MgSrC2O6 in R-3 ((0001) biaxial strain, ε = +1%) was studied in r2SCAN, where its mean atomic volume equals 11.6 A^3/atom.
the Ni-Ir-Pt compound Ni2IrPt5 in Pbam was studied in r2SCAN, where its mean atomic volume equals 14.1 A^3/atom.